First-principles data

With r2SCAN+rVV10, we obtain for Cl1 I1 S2 Sc2 (No. 25) an electrons per atom (filled shells, Sc 3d) of 1.6, an electrons per atom (filled shells, S 3p) of 4.8, a band centre from the valence band top (filled shells, S 3p) of -2.43 eV, an electrons per atom (filled shells, I 5p) of 5.3, a band centre from the valence band top (filled shells, I 5p) of -1.53 eV and an electrons per atom (filled shells, Cl 3p) of 5.5.
Calculations on Br8 Cs3 Cu2 Li1 (No. 12) with r2SCAN+U+rVV10 yield a field gradient Vzz (Li) of 0.013 ×10²¹ V/m², a field gradient's asymmetry (Li) of 0.95, a quadrupole coupling size (Li) of 0.013 MHz, a highest NQR line (Li) of 0.007 MHz, a field gradient Vzz (Cu) of -14.0 ×10²¹ V/m² and a field gradient's asymmetry (Cu) of 0.76.
With r2SCAN, we obtain for Dy1 Ga3 (No. 221) an interband ε2 (0.5 eV) of 57, an interband ε2 (0.75 eV) of 23, an interband ε2 (1 eV) of 16, an interband ε2 (1.25 eV) of 28, an interband ε2 (1.5 eV) of 43 and an interband ε2 (2 eV) of 34.
With MACE-MPA-0 (machine-learned potential), we obtain for MgCo2B2 (I4/mmm) a shear modulus (Hill average) of 100.3 GPa, a Young's modulus (Hill average) of 250.3 GPa, an elastic constant C11 of 285.2 GPa, an elastic constant C12 of 126.9 GPa, an elastic constant C13 of 107.4 GPa and an elastic constant C33 of 243.8 GPa.
Calculations on electrons in Sn3Se2S2 (C2/m) with r2SCAN+SOC (remark: The undoped crystal's own electrons and holes change the coefficient by 10 μV/K or more up to 10¹⁸ per cm³ at 600 K and up to 10¹⁹ at 900 K, and the second set's often at heavier doping and lower temperature too. Those values hang on the gap, and on giving electrons and holes the same relaxation time. r2SCAN usually makes a gap too narrow. HSE06 gives these bands a gap of 0.94 eV) yield a highest power factor over relaxation time (300 K) of 7.9 ×10¹⁰ W/(m K² s), a highest power factor over relaxation time (600 K) of 22 ×10¹⁰ W/(m K² s) and a highest power factor over relaxation time (900 K) of 36 ×10¹⁰ W/(m K² s).
With r2SCAN+D3(BJ)-ATM, we obtain for Ba3 P2 S8 (No. 166) (remark: doubtful) a hole mass (harmonic mean over directions) of 1.055 m_e.
With r2SCAN, we obtain for Co1 Ni6 Zn1 (No. 123) a permittivity at 633 nm (ε1) of -13 and a permittivity at 633 nm (ε2) of 23.
Calculations on Au1 Pd1 Pt1 Ti1 (No. 119) with PBEsol+SOC yield a superconducting temperature at other mu star (0.10) of 0.00 K and a superconducting temperature at other mu star (0.16) of 0.00 K.
With HSE06+SOC, we obtain for holes in topaz-type Al2GeO4F2 a highest power factor over relaxation time (300 K) of 7.5 ×10¹⁰ W/(m K² s), a highest power factor over relaxation time (600 K) of 16 ×10¹⁰ W/(m K² s) and a highest power factor over relaxation time (900 K) of 21 ×10¹⁰ W/(m K² s).
Calculations on BaSc2(SeO3)4 (P-1) with r2SCAN yield a gap slope with pressure of 17.3 meV/GPa, a computed gap slope with log volume of -0.65 eV, a computed least direct gap slope with log volume of 1.08 eV and a hydrostatic bulk modulus of 37.4 GPa.
With r2SCAN+rVV10, we obtain for USe2Cl (Cmcm) a field gradient Vzz (Se) of 9.39 ×10²¹ V/m², a field gradient's asymmetry (Se) of 0.02, a field gradient Vzz (Cl) of -5.99 ×10²¹ V/m², a field gradient's asymmetry (Cl) of 0.23, a quadrupole coupling size (Cl) of 11.8 MHz and a highest NQR line (Cl) of 5.97 MHz.
With r2SCAN, we obtain for SrMg6Zn2 (P4/mmm) a resistivity times mean free path along worst axis of 12.9 ×10⁻¹⁶ Ω m².
Calculations on scheelite-type LiBiF4 with r2SCAN+rVV10 yield a shear modulus of 26 GPa and a Young's modulus of 71 GPa.
With PBEsol, we obtain for Cd1 Mg2 Se1 Te3 Zn1 (No. 38) a lowest optical phonon at the zone centre (negative if imaginary) of 26.61 cm⁻¹.
With optB88-vdW, we obtain for CuSiO3·H2O (No. 148) (remark: in its own antiferromagnetic order) a net magnetic moment of 0.00 μB per atom.
Calculations on Na1 O4 V2 (No. 26) with HSE06 yield a sizes of the largest moments within atomic spheres (V) of 1.50 μB.
Calculations on H2 Na1 P1 (No. 15) with r2SCAN yield a mean Bader charge (Na) of 0.86 e, a mean Bader charge (P) of 0.26 e and a mean Bader charge (H) of -0.56 e.
With r2SCAN with the coupling to phonons, we obtain for MoNiB2 (Pnma) (spin-orbit: if heavy) a Sommerfeld coefficient γ in r2SCAN, with any correction for spin-orbit coupling of 3.23 mJ/(mol K²).
Calculations on TlCrTiCl6 (C2/c) with r2SCAN+U+rVV10 yield a mean Bader charge (Tl) of 0.80 e, a mean Bader charge (Cr) of 1.40 e, a mean Bader charge (Ti) of 1.92 e and a mean Bader charge (Cl) of -0.69 e.
With r2SCAN, we obtain for O3 Rb1 Te1 (No. 107) a shear modulus of 33 GPa and a Young's modulus of 82 GPa.
With r2SCAN, we obtain for Ag6 F12 Se1 (No. 148) (remark: has imaginary modes; without LO-TO splitting) a highest zone-center phonon frequency of 486 cm⁻¹.
Calculations on a random alloy of YV0.5Mn0.5O3 (No. 62) with HSE06 yield a computed band gap of 1.56 eV.
With r2SCAN+rVV10, we obtain for CaIn2SnCl6 (R3) a nearest neighbours (Ca–Cl) of 2.72 Å, a nearest neighbours (Sn–Cl) of 2.77 Å and a nearest neighbours (In–Cl) of 3.04 Å.
Calculations on In2 O6 Sr3 (No. 139) with r2SCAN+SOC yield a undoped conductivity over relaxation time (900 K) of 0.00084 ×10¹⁸ per Ω m s.